Computed values

monoclinic Sr4ZnCdBi4 (space group Cm), +1.2% biaxial strain in the (001) plane by PBEsol => lowest optical phonon at the zone centre (negative if imaginary) 40.17 cm⁻¹
BaNpO4(OH)·H2O (space group P-1) by r2SCAN => field gradient Vzz (Ba) 10.3 ×10²¹ V/m², field gradient's asymmetry (Ba) 0.58, quadrupole coupling size (Ba) 58.7 MHz, highest NQR line (Ba) 30.9 MHz
film of LaPb3(110) on La2SiO5(100) by r2SCAN+rVV10 with HSE06 band edges (remark: this method failed a lab check: a barrier's change between two metals on one substrate) => electron barrier 1.56 eV, hole barrier 4.68 eV
Gd3Cu3Sb4 (space group I-43d) by r2SCAN => gain of a non-collinear order over the lowest collinear one 0.7 meV per magnetic atom, gain of a non-collinear order with the crystal held 0.6 meV per magnetic atom, gain of a non-coplanar order over the lowest flat or collinear one 0.0 meV per magnetic atom, gain of the lowest order found, collinear or not, over the try's own 1.0 meV per magnetic atom, angle between the nearest spins that lie on no one line 120 °, net moment per magnetic atom with spins free to turn 0.00 μB
Pm-3m Cu3Au(110) on P-4m2 HgCdTe2(112) [zincblende (110)] by r2SCAN+rVV10 => shortest distance across 2.61 Å, interface dipole 0.25 eV
ZrIn3 (space group I4/mmm) by r2SCAN => elastic constant (C11) 144 GPa, elastic constant (C12) 79.4 GPa, elastic constant (C13) 44.0 GPa, elastic constant (C33) 149 GPa, elastic constant (C44) 53.9 GPa, elastic constant (C66) 86.6 GPa
BaIrPd2In4 (space group R-3m) by r2SCAN => interband ε2 (3 eV) 9.7, interband ε2 (5 eV) 7.0
amorphous silicon-selenium (34 at.% Si and 66 at.% Se) by r2SCAN+rVV10 (remark: a learned potential made the glass; this method failed its lab check; its conductivities tend to be low) => Allen-Feldman thermal conductivity (100 K) 0.131 W/(m K), Allen-Feldman thermal conductivity (150 K) 0.149 W/(m K), Allen-Feldman thermal conductivity (200 K) 0.160 W/(m K), Allen-Feldman thermal conductivity (250 K) 0.167 W/(m K), Allen-Feldman thermal conductivity (400 K) 0.178 W/(m K), Allen-Feldman thermal conductivity (500 K) 0.180 W/(m K)